First-principles data

When LiCuNbO4 (C2/c) is calculated with LDA, the net magnetic moment is 0.00 μB per formula unit. We ran HSE06 on Fe3Ir8 (No. 12) and found that its net magnetic moment is 10.65 μB per formula unit.